First-principles data

Calculations on Ba3Ti2S7 (space group I4/mmm) (at 1 GPa) with DFT-PBEsol yield a V/N of 23 Å³/atom.